Task: estimate the r2SCAN result for Ba$_{3}$Pt$_{8}$In in R3m, #160.
Answer: resistivity times mean free path along worst axis 29.4 ×10⁻¹⁶ Ω m²